Computed values

Crystal, Space group, System, Method, Remark, Result
wurtzite GaN, -, interstitial hydrogen paired with a germanium-for-gallium substitution (Hᵢ–Ge_Ga), r2SCAN, -, (2+/0) charge transition level above the VBM 1.64 eV
3R-CuLaO₂, -, carbon-for-oxygen substitution (C_O), r2SCAN with HSE06 band edges, -, acceptor ionization energy (0/−) 2.46 eV; (0/−) charge transition level below the CBM 1.41 eV; (−/2−) charge transition level above the VBM 3.08 eV; (−/2−) charge transition level below the CBM 0.79 eV
In₃BiS₄, "Cc, #9", "bismuth-on-indium antisite defect (Bi_In), site 4a: 0.03 0.39 0.78", r2SCAN+rVV10 with HSE06 band edges, "further charges may be stable; From another starting structure this defect rearranged the whole cell, so a lower form exists, its energies are upper limits, and its levels may be wrong", (2+/0) charge transition level above the VBM 0.78 eV; (2+/0) charge transition level below the CBM 0.42 eV
CuY₃GeS₇, "P6₃, #173", yttrium-site vacancy (V_Y), HSE06, -, (2−/3−) charge transition level above the VBM 1.19 eV; (2−/3−) charge transition level below the CBM 1.67 eV
chalcopyrite SnZnP₂, -, carbon-for-phosphorus substitution (C_P), r2SCAN with HSE06 band edges, -, acceptor ionization energy (0/−) 0.04 eV; (0/−) charge transition level below the CBM 1.63 eV
CaAs₂O₆, "P3̄1m, #162", nitrogen-for-oxygen substitution (N_O), r2SCAN with HSE06 band edges, -, (+/0) charge transition level above the VBM 1.16 eV; donor ionization energy (+/0) 4.55 eV; acceptor ionization energy (0/−) 3.14 eV; (0/−) charge transition level below the CBM 2.57 eV
Ba₃AlB₃O₉, "R3̄, #148", interstitial hydrogen (Hᵢ), HSE06, -, (+/−) charge transition level above the VBM 3.49 eV; (+/−) charge transition level below the CBM 2.85 eV
α-As₂Te₃, -, "tellurium-on-arsenic antisite defect (Te_As), 4i position, fractional coordinates 0.12, 0, 0.44", DD-RSH-CAM, further charges may be stable, (+/0) charge transition level above the VBM 0.63 eV; donor ionization energy (+/0) 0.00 eV
HfO2, Pca21, vacancy of O next to interstitial H, HSE06, -, (−/3−) charge transition level above the VBM 5.52 eV; (−/3−) charge transition level below the CBM 0.56 eV
Ca3AlP3, Pnma, "La on Ca's site, site 4c at 0.07 0.25 0.1", HSE06, -, (+/0) charge transition level above the VBM 1.54 eV; donor ionization energy (+/0) 0.02 eV
Mg₅SeS₄, "I4/mmm, #139", sulfur self-interstitial (Sᵢ), HSE06, -, (2+/+) charge transition level above the VBM 0.02 eV; (2+/+) charge transition level below the CBM 3.49 eV; (+/0) charge transition level above the VBM 0.58 eV; donor ionization energy (+/0) 2.94 eV; (0/2−) charge transition level above the VBM 3.48 eV; (0/2−) charge transition level below the CBM 0.03 eV
SnCuLa₃Se₇, "P6₃, #173", lanthanum-on-tin antisite defect (La_Sn), r2SCAN+rVV10 with HSE06 band edges, -, acceptor ionization energy (0/−) 0.05 eV; (0/−) charge transition level below the CBM 2.13 eV
ScY₃O₆, "R3̄, #148", scandium-on-yttrium antisite defect (Sc_Y), r2SCAN with HSE06 band edges, further charges may be stable, (+/0) charge transition level above the VBM 0.68 eV; donor ionization energy (+/0) 5.54 eV; acceptor ionization energy (0/−) 5.85 eV; (0/−) charge transition level below the CBM 0.36 eV
2H-MoS2, P63/mmc, As on Mo's site, r2SCAN+rVV10 with HSE06 band edges, -, acceptor ionization energy (0/−) 0.37 eV; (0/−) charge transition level below the CBM 1.10 eV; (−/2−) charge transition level above the VBM 1.38 eV; (−/2−) charge transition level below the CBM 0.10 eV
BiSb₃Te₆, "Cm, #8", "antimony-site vacancy (V_Sb), site 2a: 0.19 0 0.4", r2SCAN+rVV10 with HSE06 band edges, -, acceptor ionization energy (0/−) 0.00 eV; (0/−) charge transition level below the CBM 0.52 eV; (−/2−) charge transition level above the VBM 0.00 eV; (−/2−) charge transition level below the CBM 0.51 eV; (2−/3−) charge transition level above the VBM 0.01 eV; (2−/3−) charge transition level below the CBM 0.51 eV
Zn4Se3S, P-43m, S on Zn's site, r2SCAN with HSE06 band edges, -, (2+/+) charge transition level above the VBM 0.02 eV; (2+/+) charge transition level below the CBM 2.56 eV; (+/0) charge transition level above the VBM 0.46 eV; donor ionization energy (+/0) 2.12 eV; acceptor ionization energy (0/−) 1.70 eV; (0/−) charge transition level below the CBM 0.88 eV